{"formula": "TbB12", "sg": "Fm-3m, No. 225", "lab value": "density 4.536 g/cm³ (X-ray density)", "xc": "r²SCAN", "energy above hull [meV/atom]": 0.0, "states at Fermi level [per eV per atom]": 0.07, "unenhanced Sommerfeld coefficient [mJ/(mol K²)]": 2.2, "density [g/cm³]": 4.55}